Calculated properties

* CrVCN (P4/mmm): MACE-MPA-0 (machine-learned potential) cell volume V 33.80 Å³, number of formula units Z 1, volume per atom 8.449 Å³